According to BEEF-vdW, CdZn4Se4Te (R3m) (+1% biaxial strain in the (0001) plane) has an energy relative to the unstrained cell of 1.184 meV/atom and a mean in-plane stress, positive in tension of 0.870 GPa.